1. Sc₂Bi [P4/nmm]: r2SCAN+rVV10 (remark: the magnetic order is undecided) net magnetic moment 0.47 μB/formula unit
2. NiGaF₆ [R-3]: r2SCAN+U net magnetic moment 0.00 μB per formula unit
3. Sc2HfPt3 [Cmcm]: DFT-r2SCAN magnetic moment 0.00 μB/formula unit
4. Ca24PdSn3O32 [Pm-3m]: r2SCANh total magnetic moment per formula unit 0.00 μB
5. MgB₂C₂ [Pnnm]: DFT-r2SCAN total spin moment 0.00 μB/formula unit
6. PbTmBiS₄ [Pnma]: r2SCAN+rVV10 (remark: 4f moments left out) magnetic moment 0.00 μB/formula unit
7. KNiFe(PO₄)₂ [P2₁/c]: r2SCAN+U magnetic moment per formula unit 3.00 μB
8. Ru₄CoNi₅ [P2/m]: rVV10 (remark: another spin order may be lower) total magnetic moment per formula unit 3.77 μB
9. KFeHf₂O₆ [Pmmm]: DFT-PBEsol (remark: another spin order may be lower) net magnetic moment per f.u. 3.75 μ_B
10. K₂GaTiCl₆ [P-1]: r2SCAN+U+rVV10 total spin moment per formula unit 0.00 μB
11. LaNiO₂(AsO₄) [P2₁/m]: DFT-r2SCAN net magnetic moment per f.u. 0.00 μ_B
12. La₃Fe₂RuCo₆ [C2/m]: DFT-r2SCAN (remark: another spin order may be lower) total magnetization 12.78 μB per formula unit